crystal; space group; method; remark; result
Pr2SeH4; R-3m; PBEsol+SOC; another spin order may be lower; magnetic moment 3.92 μB per formula unit
CaGdRu2O6; Pmn21; DFT (r2SCAN); -; magnetic moment 4.0 μB/formula unit
Ba4Sb2Te; Pbam; r2SCAN+rVV10; -; magnetic moment per formula unit 0.00 μB
PtIrO4; Cmmm; DFT (PBEsol); -; magnetic moment per formula unit 0.00 μB